Calculated properties

When MgO10V4 (No. 6) is calculated with HSE06, the theoretical Eg (direct) is 2.57 eV.

We ran ωB97X on AsGa2Sb (No. 38) (remark: doubtful: it includes the strain energy of another functional's geometry) and found that its configurational energy (I-42d ordering taken as zero) is 15.08 meV/atom.

We ran r²SCAN with HSE06 band edges on Li_Ca in CaGa2O4 (No. 14) (site 4e at 0.46 0.24 0.15) and found that its E(3+/2+) - E_VBM is 0.17 eV, its E_CBM - E(3+/2+) is 4.71 eV, its E(0/−) - E_VBM is 1.25 eV and its E_CBM - E(0/−) is 3.63 eV.

When a film of sillenite Bi12SiO20 (100) on cubic GaN (100) is calculated with r²SCAN+rVV10 with HSE06 band edges, the valence band discontinuity ΔEv (positive if higher in Bi12SiO20) is -0.169 eV.

We ran r²SCAN on Hf2Al3 (P4/m) and found that its bulk modulus is 114 GPa.

We ran HSE06 on C7H9BrCuN (No. 15) and found that its theoretical band-gap energy is 2.72 eV.

When the AlCrMnO4 (001) surface (No. 74) (a half layer of Mn termination above 2 O and 2 Al, from the bulk band edges) is calculated with r²SCAN+U, the surface electron affinity is 2.65 eV.

When LiN (Immm) is calculated with r²SCAN, the unscreened Drude plasma energy is 3.83 eV, the lowest bare plasma energy over all polarisations is 2.16 eV, the lowest plasmon frequency is 4.13 eV, the onset of interband transitions is 0.63 eV, the width of the transparency window above the plasmon is 1.67 eV and the Q_LSP (−ε′/ε″) at 633 nm is 0.58.